Simulation summary

Hf1 La6 O12 (R-3); r²SCAN; volume of the unit cell (hexagonal axes, 57 atoms): 929.1 Å³
Al1 Mg2 Y1 (Cmcm); PBE; volume of the unit cell (16 atoms): 374.6 Å³
Ge1 Si2 (P3m1); PBE; volume of the unit cell: 129.3 Å³; number of atoms in the cell: 6
C1 Si1 (P-6m2); PBE; unit cell volume (Z = 1): 18.28 Å³
Cu3 O4 Zr1 (P-1); r²SCAN; unit cell volume (Z = 2): 181.8 Å³; volume per atom: 11.36 Å³
B6 Sr1 (Pm-3m); r²SCAN+D3(BJ); cell volume: 72.75 Å³; number of formula units Z: 1; volume per atom: 10.39 Å³
Ga1 Rh6 Ti1 (P4/mmm); r²SCAN; volume of the unit cell (Z = 1): 110.9 Å³
N3 W2 Zr1 (I4/mmm); SevenNet-0 (machine-learned potential); cell volume V: 131.3 Å³; number of atoms in the cell: 12
Co1 F9 Pd2 (P321); r²SCAN; unit cell volume (Z = 1): 159.5 Å³
WPtMo2S8 (P-6m2); HSE06+D3(BJ); unit-cell volume: 204.4 Å³; number of atoms in the cell: 12; volume per atom: 17.04 Å³
Al1 As1 Bi1 In1 (Pmm2); PET-OMat-S (machine-learned potential); cell volume (4 atoms): 125.1 Å³
Al1 Mn1 Pd2 (P4/mmm); r²SCAN; unit cell volume (4 atoms): 58.24 Å³
Ac1 Te2 Tl1 (R-3m); PBEsol; unit-cell volume (hexagonal axes): 460.8 Å³; number of atoms in the cell: 12
Hg1 S2 Sr1 (R-3m); HSE06; volume of the unit cell (hexagonal axes, 12 atoms): 410.6 Å³; volume per atom: 34.22 Å³
Al3 Co2 Fe3 (R3m); EAM (force field); cell volume V (hexagonal axes, 24 atoms): 304.6 Å³
GdMo5O8 (P21/c); r²SCAN+U; unit cell volume (Z = 4): 710.6 Å³
I5 K1 Sn2 (I4/mcm); r²SCAN; volume of the conventional unit cell (32 atoms): 1284 Å³
Fe3Co2Ni (P4/mmm); WC; volume of the unit cell (6 atoms): 66.67 Å³; volume per atom: 11.11 Å³
L12 YAl3 (Pm-3m); BEEF-vdW; unit-cell volume (Z = 1): 76.96 Å³
hexagonal LaBr3; HSEsol; volume of the unit cell: 244.0 Å³; number of atoms in the cell: 8
Al3 V1 Zr2 (R-3m); r²SCAN; conventional cell volume (hexagonal axes, Z = 3): 322.0 Å³; volume per atom: 17.89 Å³
IrCo3 (Pm-3m); PBE (remark: doubtful); volume of the unit cell (Z = 1): 47.58 Å³
C1 N2 Nb4 (I4/mmm); PBE; conventional cell volume (14 atoms): 171.0 Å³
Ge1 Sc2 Se14 Zr5 (P1); r²SCAN; unit cell volume: 570.5 Å³; number of atoms in the cell: 22; volume per atom: 25.93 Å³